Computed values

KTi₄O₃N₂ (P-6m2, #187) by the RPA on the rivals' mixture (on r2SCAN's orbitals) -> energy relative to the competing phase assemblage in the random-phase approximation 33 meV per atom
Ca2MnF6 (P42/mnm) by r2SCAN+U -> second-order elastic constant C11 87.9 GPa, second-order elastic constant C12 74.2 GPa, second-order elastic constant C13 61.7 GPa, second-order elastic constant C33 150 GPa, second-order elastic constant C44 25.1 GPa, second-order elastic constant C66 68.9 GPa
FeCo4Cu3 (Pmmm) by PBEsol -> formation enthalpy 0.14 eV/atom
Ti₆Os₇Al₁₆ (Fm-3m, #225) by r2SCAN -> logarithmic volume derivative of the magnetic moment 1.98, K 164 GPa
CuGaO2 (Pna21), neutral O vacancy, site 4a at 0.06 0.6 0.61, O-rich by r2SCAN -> formation energy of the unrelaxed defect 4.46 eV, change in total magnetization 0.0 μ_B
BaMg₂InGa (I4mm, #107) by r2SCAN -> phonon cutoff energy 27 meV
nickel monoxide (Fm-3m, #225) by optB86b-vdW -> bulk elastic modulus 208 GPa [measured: bulk modulus = 199 GPa (bunsenite, 298 K, isothermal)]
tritin tetraoxide (P4₂/mbc, #135) by r2SCAN -> shear modulus μ 20 GPa, modulus of elasticity in tension 55 GPa
Bi₂Sb₂SSeTe₄ (Cm, #8) by DD-r2SCANH -> calculated minimum direct band gap 0.755 eV
Sr2(O2)F2 (C2/m) by derived from diffusion Monte Carlo on cohesion (with LDA's fixed nodes) and from the RPA on formation and cohesion (on r2SCAN's orbitals) -> RPA underestimation of the cohesive energy 0.20 eV/atom
Sn₂(SO₄)₃ (P-1, #2), V(O) center, site 2i at 0.32 0.39 0.86 by HSE06 (remark: From another starting structure this defect rearranged the whole cell, so a lower form exists, its energies are upper limits, and its levels may be wrong) -> (2+/0) transition level above the valence band 0.78 eV, (2+/0) transition level below the conduction band 3.84 eV
La8CoCu2 (C2/m) by r2SCAN -> Bader volume averaged over La sites 29.5 Å3, Bader volume averaged over Co sites 30.1 Å3, Bader volume averaged over Cu sites 28.6 Å3